Calculated properties

GFN1-xTB (tight binding) predicts that hcp Rh (P63/mmc) has a unit-cell volume (2 atoms) of 28.80 Å³. SevenNet-l3i5 (machine-learned potential) predicts that SrZrO3 (Imma) has a unit cell volume of 287.8 Å³ and a number of formula units Z of 4. LDA predicts that ordered PbS0.2Se0.6Te0.2 (R3m) has a cell volume (hexagonal axes) of 823.6 Å³ and a number of atoms in the cell of 30. r2SCAN+rVV10 gives RbSbTe2 (R-3m) a unit-cell volume (hexagonal axes) of 442.1 Å³ and a number of formula units Z of 3. r2SCAN gives Ba3In2MoO9 (P-3m1) a volume of the conventional unit cell (Z = 1) of 216.3 Å³ and a volume per atom of 14.42 Å³. PET-OMat-S (machine-learned potential) gives MnCo (Cmmm) (remark: not the ground state) a volume of the unit cell (Z = 6) of 130.1 Å³. r2SCAN predicts that Pd3Nb2Te8 (Pbam) has a unit cell volume (26 atoms) of 734.1 Å³ and a volume per atom of 28.24 Å³. LDA predicts that Sr2TiAlO6 (Fm-3m) has a conventional cell volume of 439.8 Å³, a number of atoms in the cell of 40 and a volume per atom of 10.99 Å³. r2SCAN gives ZrRu2In (Cmmm) a unit-cell volume of 134.9 Å³ and a number of formula units Z of 2. r2SCAN predicts that InGa2BP4 (R3m) has a conventional cell volume (hexagonal axes) of 465.4 Å³, a number of formula units Z of 3 and a volume per atom of 19.39 Å³. MACE-MPA-0+D3(BJ) (machine-learned potential) predicts that Ba4Tl3InBi4 (Cm) has a unit cell volume of 927.4 Å³ and a number of formula units Z of 2. r2SCAN gives In3P2As (C222) a unit cell volume of 639.3 Å³ and a number of atoms in the cell of 24. r2SCAN+rVV10 gives EuHg4P12Te (P-6) a conventional cell volume of 397.8 Å³ and a number of formula units Z of 1. PBE predicts that Au4Ag2Pd3Sb3 (P3m1) has a unit cell volume of 274.6 Å³ and a number of formula units Z of 1. r2SCAN gives La2MnAlSi2 (P-3m1) a cell volume of 279.5 Å³ and a number of formula units Z of 2. r2SCAN predicts that MgScCu4 (F-43m) has a cell volume (Z = 4) of 343.3 Å³.